Simulation summary

InKF₃ (space group R-3, no. 148) was studied in N12, where its volume of the unit cell (hexagonal axes, 30 atoms) equals 558.9 Å³. WAsO₄ (space group P1, no. 1) was studied in r2SCAN+rVV10, where its unit cell volume equals 1097 Å³ and its number of formula units Z equals 12. Lu₂Ge₂O₇ (lutetium digermanate) (space group P4₁2₁2, no. 92) was studied in r2SCAN, where its unit cell volume equals 553.5 Å³ and its number of atoms in the cell equals 44. MoWTa₂ (space group P4/mmm, no. 123) was studied in rMS-RPBEl, where its conventional cell volume equals 66.33 Å³ and its number of formula units Z equals 1. Within LDA, Pb4SSeTe2 (space group C2/m) is found to have a cell volume V of 460.1 Å³ and a number of formula units Z of 2. MoCu4 (space group I4/m) was studied in r2SCAN, where its volume of the unit cell equals 124.4 Å³, its number of atoms in the cell equals 10 and its volume per atom equals 12.44 Å³. Within PBE, ZnGeSi₂P₄ (space group I-4, no. 82) is found to have a unit cell volume of 322.1 Å³, a number of atoms in the cell of 16 and a volume per atom of 20.13 Å³. InErCs₂Br₆ (space group I4/m, no. 87) was studied in r2SCAN+rVV10, where its volume of the conventional unit cell equals 3739 Å³, its number of formula units Z equals 10 and its volume per atom equals 37.39 Å³. TiS (titanium(II) sulfide) (space group P-6m2, no. 187) was studied in PBEsol, where its unit cell volume (2 atoms) equals 28.64 Å³. BiZrHf₂ (space group P4/mmm, no. 123) was studied in r2SCAN, where its volume of the conventional unit cell equals 91.40 Å³ and its number of atoms in the cell equals 4. In₃B₂AsSb₄ (space group R3m, no. 160) was studied in HSE06, where its unit cell volume (hexagonal axes, 30 atoms) equals 796.8 Å³. Within PBE, Cs2BaVI6 (space group P31c) is found to have a unit-cell volume of 1031 Å³ and a number of atoms in the cell of 20.